First-principles data

When TiSi(210) on a Nb2C(100) substrate is calculated with r²SCAN+rVV10, the work of separation is 3.59 J/m², the shortest distance across is 1.95 Å and the contact potential is 1.02 eV.
When trigonal GaGeSbSe (space group #156) is calculated with r²SCAN+rVV10 and r²SCAN, the largest shear thickness coupling k2 is 2.6 %, the largest clamped film e31f is 0.42 C/m² and the largest harvesting figure is 1.7 GPa.
We ran r²SCAN on the (20-1) facet of monoclinic K3HSe2O8 (space group #15) (outermost layer half a plane of H, subsurface O) and found that its calculated gap at face is 4.01 eV.
We ran HSE06+SOC on hexagonal ordered Ba0.5Ca0.5As (space group #189) and found that its undoped Seebeck coefficient (a, 300 K) is 569 μV/K, its undoped Seebeck coefficient (a, 600 K) is 451 μV/K, its undoped Seebeck coefficient (a, 900 K) is 386 μV/K, its undoped Seebeck coefficient (c, 300 K) is -688 μV/K, its undoped Seebeck coefficient (c, 600 K) is -454 μV/K and its undoped Seebeck coefficient (c, 900 K) is -362 μV/K.